Calculated properties

cubic ZrAuCuAl (F-43m), on the lattice of ZrNiCuAl by SOGGA11 (remark: doubtful) → Fermi velocity averaged over the Fermi surface 6.312 10⁵ m/s
monoclinic ordered W0.5Mo0.5Ni (Pm) by PBEsol (remark: doubtful) → Fermi velocity averaged over the Fermi surface 3.185 10⁵ m/s
4H-Cu by TM (remark: doubtful) → Fermi velocity averaged over the Fermi surface 9.642 10⁵ m/s
L12 Pt3Ag (Pm-3m) by HSEsol → Fermi velocity averaged over the Fermi surface 6.611 10⁵ m/s